We ran r2SCAN meta-GGA on Hf₂ZrPt₄Sb₄ in I4̄2m and found that its rms displacement along one axis at 0 K (Hf) is 0.029 Å, its rms displacement along one axis at 0 K (Zr) is 0.033 Å, its rms displacement along one axis at 0 K (Pt) is 0.030 Å and its rms displacement along one axis at 0 K (Sb) is 0.033 Å.